Simulation summary

[r2SCAN] TiGe2 (Cmcm): unit-cell volume = 192.8 Å³, number of formula units Z = 4
[PBE] YSeS (P4/nmm, no. 129): unit-cell volume (Z = 2) = 128.8 Å³
[r2SCAN] Li2PdH4 (I4/mmm, no. 139): unit-cell volume = 131.5 Å³, number of formula units Z = 2
[r2SCAN+rVV10] SrMgI4 (P2/m, no. 10): conventional cell volume = 238.0 Å³, number of formula units Z = 1, volume per atom = 39.66 Å³
[r2SCAN+D3(BJ)] C3H12AlN (R3m, no. 160): unit cell volume (hexagonal axes, 51 atoms) = 471.3 Å³
[r2SCAN+rVV10] Ba3Ge (Cmcm): volume of the conventional unit cell (16 atoms) = 731.2 Å³
[PBEsol] Zn2InGaO5 (P63/mmc, no. 194): volume of the unit cell = 212.1 Å³, number of formula units Z = 2
[PBE+D3] ε-InSe (P-6m2, no. 187): unit-cell volume (Z = 4) = 239.9 Å³
[r2SCAN] Sc3PdC (I4/mcm): unit-cell volume (Z = 4) = 351.3 Å³
[AM05] LaYAuZn (F-43m, no. 216): unit-cell volume = 378.3 Å³, number of atoms in the cell = 16, volume per atom = 23.64 Å³
[r2SCAN+rVV10] NdVO4 (I41/amd): cell volume V = 345.6 Å³, number of atoms in the cell = 24, volume per atom = 14.40 Å³
[PBEsol] Cu2PdSn (F-43m, no. 216): conventional cell volume = 233.5 Å³, number of atoms in the cell = 16
[PBEsol] Mo2C (R-3m, no. 166): conventional cell volume (hexagonal axes, 9 atoms) = 109.3 Å³, volume per atom = 12.15 Å³
[r2SCAN+rVV10] PtAlF6 (C2/m, no. 12): unit cell volume (Z = 2) = 191.9 Å³
[r2SCAN] ZnCdO2 (P4/mmm): unit cell volume = 46.28 Å³, number of atoms in the cell = 4, volume per atom = 11.57 Å³
[r2SCAN+rVV10] Ga3B3N5As (P3m1): conventional cell volume = 120.5 Å³, number of formula units Z = 1